RuSe4 [C2/m] / PBEsol+DMFT / Sommerfeld parameter γ: 2.750 mJ/(mol K²)
rhombohedral Al₃CuCo₃ [R3m, No. 160] / PBEsol+DMFT / Sommerfeld parameter γ: 68.229 mJ/(mol K²)
monoclinic NiFeSe₄ [P2₁/c, No. 14] / PBEsol+DMFT / Sommerfeld parameter γ: 18.618 mJ/(mol K²)
tetragonal Ru₄Ca₂Sr₂SiGe₃ [I4mm, No. 107], +2.4% biaxial strain in the (001) plane, other dimensions held / PBEsol+DMFT / Sommerfeld parameter γ: 9.80 mJ/(mol K²)
RuN2 [Pnnm], +4.5% uniaxial strain along [001] / PBEsol+DMFT / Sommerfeld parameter γ: 4.938 mJ/(mol K²)
trigonal W₂NbS₄Se₂ [P3̄m1, No. 164] / PBEsol+DMFT / Sommerfeld parameter γ: 10.386 mJ/(mol K²)
Y2Pt3PdSi2 [P3m1], on the lattice of Y2Pt3PdGa2 / PBEsol+DMFT / Sommerfeld parameter γ: 8.720 mJ/(mol K²)
gamma-iron (Fe), -0.5% uniaxial strain along [110] / PBEsol+DMFT / Sommerfeld parameter γ: 23.59 mJ/(mol K²) [experiment: unstrained Fe (Im-3m): Sommerfeld coefficient = 5.0208 mJ/(mol K²)]
VW2GeSi5 [Fmm2] / PBEsol+DMFT / Sommerfeld parameter γ: 8.064 mJ/(mol K²)
hexagonal SnNi₂Sb [P6̄m2, No. 187], +2.4% biaxial strain in the (0001) plane, other dimensions held / PBEsol+DMFT / Sommerfeld parameter γ: 6.576 mJ/(mol K²)
hexagonal tricobalt nitride (Co₃N) [P6₃22, No. 182] / PBEsol+DMFT / Sommerfeld parameter γ: 41.40 mJ/(mol K²)
rhombohedral ZnNiAgLa [R3m, No. 160], on the lattice of LaRhNiZn / PBEsol+DMFT / Sommerfeld parameter γ: 6.748 mJ/(mol K²)
Rh3Al [P4/mbm] / PBEsol+DMFT / Sommerfeld parameter γ: 7.848 mJ/(mol K²)
orthorhombic MoW₂ [Cmcm, No. 63], (001)-oriented surface, 11.1 Å film / PBEsol+DMFT / Sommerfeld parameter γ: 4.986 mJ/(mol K²)
monoclinic GaRuFe [P2₁/m, No. 11] / PBEsol+DMFT / Sommerfeld parameter γ: 51.66 mJ/(mol K²)
cubic SnMn₄Mg [F4̄3m, No. 216] / PBEsol+DMFT / Sommerfeld parameter γ: 47.382 mJ/(mol K²)
tetragonal AlW₆Nb [P4/mmm, No. 123], +0.8% biaxial strain in the (001) plane / PBEsol+DMFT / Sommerfeld parameter γ: 15.568 mJ/(mol K²)
LaRuRhSiP [C2] / PBEsol+DMFT / Sommerfeld parameter γ: 5.470 mJ/(mol K²)
monoclinic Pt₂SnVSe₈ [C2/m, No. 12], 2D slab, 2 layers / PBEsol+DMFT / Sommerfeld parameter γ: 54.73 mJ/(mol K²)
cubic SnTi₃ [Pm3̄m, No. 221], -2.4% biaxial strain in the (110) plane / PBEsol+DMFT / Sommerfeld parameter γ: 18.340 mJ/(mol K²)
tetragonal FeHfBC [P4/nmm, No. 129], +3% biaxial strain in the (001) plane / PBEsol+DMFT (remark: not the ground state) / Sommerfeld parameter γ: 14.408 mJ/(mol K²)
tetragonal Ni₄Ta₃ [I4/mmm, No. 139] / PBEsol+DMFT / Sommerfeld parameter γ: 9.464 mJ/(mol K²)
cubic IrRh₃ [Pm3̄m, No. 221] / PBEsol+DMFT / Sommerfeld parameter γ: 13.236 mJ/(mol K²)
Ni8Sb [I4/mmm], (001) surface, 5.4 Å film / PBEsol+DMFT / Sommerfeld parameter γ: 255.96 mJ/(mol K²)